DFT results

Q: What does rev-vdW-DF2 give for KFeO3 (Pm-3m)?
A: The formation energy from the elements is -1.31 eV per atom.

Q: What does r²SCAN+rVV10 give for a trigonal SrZn2As2(0001)/hexagonal Si3N4(0001) stack?
A: The work of separation is 2.45 J/m^2, the d_min (film–substrate) is 1.89 Å and the interfacial dipole is -1.60 eV.

Task: estimate the PBEsol+DMFT at 600 K, paramagnetic result for Cu6MgO8 (Fm-3m).
Answer: m*/m_DFT from DMFT 2.74, coefficient of the T-linear electronic heat capacity per formula unit in DMFT 43.1 mJ/(mol K²), maximum instantaneous local moment along a single axis (DMFT) 0.87 Bohr magnetons, largest screened local moment along one axis from paramagnetic DMFT 0.36 Bohr magnetons and band gap of the paramagnetic state from DMFT 0.0 eV

Task: estimate the r²SCAN+rVV10 result for TlSrPS4 (Pnma) (remark: without LO-TO splitting).
Answer: highest optical phonon frequency at Γ 575 cm⁻¹